Computed values

Within PET-OMAD-S (machine-learned potential), In3GaAsPSb2 (space group Cm) is found to have a lowest optical phonon at the zone centre (negative if imaginary) of 34.94 cm⁻¹. The Ge self-interstitial (Ge_i) in Li4GeO4 (space group Cmcm) was studied in r2SCAN with HSE06 band edges, where its transition level above valence band (+2/0) equals 3.71 eV and its transition level below conduction band (+2/0) equals 2.48 eV. Si on Al's site in GaAl3N4 (space group Pm) (site 1b at 1.0 0.5 0.5) was studied in r2SCAN with HSE06 band edges, where its transition level above valence band (+1/0) equals 4.88 eV and its transition level below conduction band (+1/0) equals 0.05 eV. Within r2SCAN with spin-orbit coupling, self-consistent, Fe2NiPt (space group P4/mmm) is found to have a self-consistent anisotropy constant K in r2SCAN of 2.70 MJ/m³ and a self-consistent anisotropy energy per magnetic atom in r2SCAN of 0.284 meV. Within r2SCAN meta-GGA, Mg2Pd3Ag2 (space group R-3m) is found to have a states at the Fermi level of 0.27 per eV per atom. The Ge self-interstitial (Ge_i) in half-Heusler LiAlGe was studied in r2SCAN with HSE06 band edges (remark: further charges may be stable), where its transition level above valence band (+2/+1) equals 0.37 eV, its transition level below conduction band (+2/+1) equals 0.05 eV, its transition level above valence band (+1/0) equals 0.40 eV and its transition level below conduction band (+1/0) equals 0.01 eV. A (110)-oriented surface of melilite-type Ba2ZnGe2OS6 (half a layer of Zn termination above 2 S) was studied in r2SCAN meta-GGA, where its surface energy equals 0.52 J/m². MnPd7Sb2Te2 (space group I4/mmm) was studied in r2SCAN meta-GGA, where its volume equals 20.1 Å³ per atom. AsTeO4Br (space group Pmn21) was studied in r2SCAN+rVV10, where its calculated least direct gap equals 2.87 eV. Within r2SCAN+D3(BJ), pyrochlore Lu2V2O7 (+2.4% uniaxial deformation along [110], cell otherwise fixed) is found to have a net magnetic moment of 0.18 μB per atom. As measured, unstrained Lu2V2O7 (pyrochlore, Fd-3m) has a saturation moment per atom of 0.169 μB (4.2 K). Within AM05, RbAgPbF6 (space group P312) (keeping the CsAgPbF6 lattice) is found to have a calculated band gap of 1.01 eV. Within LAK, PbFeO(BO3) (space group Pnma) is found to have a calculated least direct gap of 2.01 eV.